| crystal | symmetry | system | theory | remark | result |
|---|---|---|---|---|---|
| CuAgCdSiS2Te2 | C2 | - | PET-OMAD-S (machine-learned potential) | - | volume per atom 24.2 Å³ per atom |
| monoclinic Mo6Nb4TiZr | C2/m | - | PET-OMat-S (machine-learned potential) | - | bulk modulus B0 188 GPa |
| hexagonal Ga2FeZr6 | P-62m | - | DFT-r2SCAN | - | site magnetic moment (max.) 1.37 μB; μ0M 0.00 T; magnitude of the spin polarization at the Fermi level 0.00 %; energy advantage of parallel spin alignment over the best alternative arrangement -11 meV per magnetic atom |
| (11-20) rhombohedral In2Zn2O5 surface | R3m | 5.2 Å film | DFT-r2SCAN | - | surface electron affinity χ 4.40 eV |
| V5Fe3 | P4/mmm | - | DFT-r2SCAN | - | intraband plasma frequency 3.66 eV; root-mean-square Fermi velocity 2.94 ×10⁵ m/s; ρ0 × λ 12.6 ×10⁻¹⁶ Ω m²; smallest intraband plasma frequency 2.36 eV; ħω_p (max) 4.16 eV; resistivity–mean free path product along the best axis 9.72 ×10⁻¹⁶ Ω m² |
| monoclinic In11CdSc2Y2 | Cm | close pair | DFT-PBEsol | doubtful: the reference from which the result counts may be unsound | energy of the pair relative to the two isolated defects -0.093 eV |
| monoclinic diarsenic trioxide | P21 | - | r2SCAN+rVV10 | - | effective electron mass at 9° to the [10−1] direction 0.55 m0; effective electron mass at 4° to the [101] direction 1.1 m0; effective electron mass in the b direction 2.4 m0 |
| orthorhombic calcium tin oxide | Pnma | at 600 K | DFT-r2SCAN | - | third-order anharmonic force in classically sampled thermal configurations as a percent of the harmonic force 21; percentage of the inverse lifetime of heat-carrying phonons due to four-phonon collisions 20; percentage of lattice thermal conductivity from wave-like tunnelling 21 |
| orthorhombic Ga3Sr2Ge | Fmmm | - | DFT-r2SCAN | - | modulus of elasticity in shear 44.1 GPa; Young's modulus 103 GPa; Poisson's ratio σ 0.17; ρ_calc 5.02 g/cm3; hydrostatic bulk modulus 49.4 GPa; universal anisotropy index A^U 0.48 |
| Si0.8La0.2O1.16N0.5–GaN interface | - | - | r2SCAN with hybrid band edges | a learned potential made the glass | valence band discontinuity (barrier for holes) 0.285 eV |
| monoclinic Au4Ca3Si2 | C2/m | - | DFT-r2SCAN | - | elastic modulus c11 106 GPa; elastic modulus c12 56.5 GPa; elastic modulus c13 49.4 GPa; elastic modulus c22 158 GPa; elastic modulus c23 61.2 GPa; elastic modulus c33 106 GPa |
| monoclinic Ga2Sr3P4 | C2/c | P self-interstitial, in the growth that favours it most | r2SCAN with HSE06 band edges | - | E_form at the VBM (q = +1) 0.79 eV; E_form at the VBM (q = 0) 1.28 eV; E_form at the VBM (q = -1) 2.03 eV |
| BaSr2GaO4F | I4/mcm | - | r2SCAN + spin-orbit coupling | - | valence-band spin splitting Δv 0.00 meV; spin-splitting parameter α of the valence band 0.00 eV Å; conduction-band spin splitting Δc 0.00 meV; conduction band spin splitting parameter αc 0.00 eV Å |
| monoclinic C12H32N2O9 | C2 | - | r2SCAN+rVV10 | - | nearest-neighbour bond length d(H–O) 0.97 Å; nearest-neighbour bond length d(H–N) 1.03 Å; nearest-neighbour bond length d(C–H) 1.09 Å; nearest-neighbour bond length d(C–O) 1.26 Å |
| RbTlIn2Cl4 | P2/m | +1.2% biaxial strain in the (010) plane | DFT-PBEsol | - | frequency of the lowest Γ-point optical mode (negative values denote imaginary frequencies) -45.20 cm-1; mean clamped-ion dielectric constant 4.251; static refractive index n(0) averaged over directions 2.062 |
| InMoO4 | P-3m1 | (10-12) surface, ending in O over O, from the bulk band edges | r2SCAN+U | - | surface electron affinity χ 3.59 eV |
| Pr3Ta2N6 | I4/mmm | - | DFT-r2SCAN | 4f moments left out | net magnetization 0.00 μB per atom |
| monoclinic HgCu2SiSe2S2 | C2 | - | r2SCAN + spin-orbit coupling | The undoped crystal's own electrons and holes change the coefficient by 10 μV/K or more up to 10¹⁸ per cm³ at 600 K and up to 10¹⁹ at 900 K, and the second set's often at heavier doping and lower temperature too. Those values, of which some even have their sign reversed, hang on the gap, and on giving electrons and holes the same relaxation time. r2SCAN usually makes a gap too narrow. HSE06 gives these bands a gap of 1.19 eV | intrinsic Seebeck coefficient at room temperature -490 uV/K; intrinsic Seebeck coefficient at 600 K -246 uV/K; intrinsic Seebeck coefficient at 900 K -176 uV/K |
| monoclinic Al9Ni3La2 | C2/c | - | DFT-r2SCAN | - | volume per atom 16.8 Å³ per atom |
| hexagonal Sc6YLa | P-6m2 | neutral Sc vacancy defect (site 2 of 2), 24-atom cell | DFT-HSE06 | - | electronic density of states near the Fermi level (within about 0.4 eV) 1.187 states/eV per atom |
| tetragonal Al2PdNb | P4/mmm | - | DFT-r2SCAN | - | reflectance at a wavelength of 450 nm 54 %; reflectance at a wavelength of 550 nm 53 %; reflectance at a wavelength of 633 nm 56 %; reflectance at a wavelength of 650 nm 56 % |
| rhombohedral IrCa4O6 | R-3c | - | DFT-r2SCAN | - | Ca-projected ⟨ωph⟩ 215 cm-1; Ir-projected ⟨ωph⟩ 193 cm-1; O-projected ⟨ωph⟩ 386 cm-1 |
| monoclinic TaMnLaSrO6 | Pc | - | r2SCAN+U shifted to the HSE06 gap | - | refractive index n for 589 nm light polarised at 16° to the c axis 2.09; refractive index n along [010] at λ = 589 nm 2.10; real part of the refractive index at 589 nm with the electric field 19° off the a axis 2.11 |
| PrHg (110) (Pm-3m)/SiGe (110) (F-43m) stack | - | - | r2SCAN+rVV10 | this method failed a lab check: work of separation | work of separation 2.46 J/m2 |
| hexagonal RbMgF3 | P63/mmc | Ba on Rb's site, site 2b at 0 0 0.25 | r2SCAN with HSE06 band edges | further charges may be stable | number of unpaired electrons (q = +1) 0.00; number of unpaired electrons (q = 0) 1 |
| Mg7Si8O22(O2) | C2/m | (010) surface | DFT-r2SCAN | - | surface energy σ 1.15 J/m2 |
| monoclinic Cr2Zn2O7 | C2/c | - | r2SCAN+U | - | mean Bader basin volume V_Bader of Zn 9.9 Å³; mean Bader basin volume V_Bader of Cr 7.5 Å³; mean Bader basin volume V_Bader of O 14.9 Å³ |
| stannite-type SnCu2MgSe4 | - | neutral Mg-on-Cu antisite defect, 32-atom cell, from the pure elements | DFT-HSE06 | doubtful: it includes the strain energy of another functional's geometry | defect formation energy -0.73 eV |
| monoclinic Ta2Ti3C4 | C2/m | - | DFT-r2SCAN | - | intraband plasma frequency 3.19 eV; root-mean-square Fermi velocity 4.04 ×10⁵ m/s; ρ0 × λ 20.5 ×10⁻¹⁶ Ω m²; smallest intraband plasma frequency 2.64 eV; ħω_p (max) 3.62 eV; resistivity–mean free path product along the best axis 16.1 ×10⁻¹⁶ Ω m² |
| HoWO4Br | P-1 | - | DFT-r2SCAN | - | elastic modulus c24 4.0 GPa; elastic modulus c25 -1.3 GPa; elastic modulus c26 2.6 GPa; elastic modulus c34 4.0 GPa; elastic modulus c35 3.9 GPa; elastic modulus c36 0.6 GPa |
| W0.75Mo0.25Se2/HfNCl vdW heterojunction | - | - | r2SCAN+rVV10 with HSE06 band edges | - | barrier height for electrons going from HfNCl to W0.75Mo0.25Se2 0.504 eV |
| orthorhombic thulium chromite | - | at 600 K | r2SCAN+U | - | lattice thermal conductivity along the a axis 4.4 W m⁻¹ K⁻¹; lattice thermal conductivity along the b axis 3.7 W m⁻¹ K⁻¹; lattice thermal conductivity along the c axis 4.0 W m⁻¹ K⁻¹ |